Simulation summary

We ran r²SCAN on a (100)-oriented Sr4ZnIn3 surface in P4/mmm, tetragonal (half a layer of Sr termination above ZnIn3) and found that its outer atoms move out from slab middle (Sr) is -0.23 Å.
When Cs2RbMnO4 in Imm2, orthorhombic (spins up-up-down) is calculated with GGA-PBEsol, the net magnetic moment is 0.08 μB/atom.